Calculated properties

## Ru₂YP₂ (P4/nmm)
r²SCAN results
cell volume V (Z = 2): 158.1 Å³

## PdP3O9 (Cc)
r²SCAN results
volume of the conventional unit cell (52 atoms): 643.2 Å³
volume per atom: 12.37 Å³

## sodium lanthanum titanate (C2/m)
r²SCAN results
unit cell volume: 463.2 Å³
number of formula units Z: 4
volume per atom: 11.58 Å³

## La2CuFeO6 (I4/m)
r²SCAN+U results
unit cell volume (Z = 2): 235.0 Å³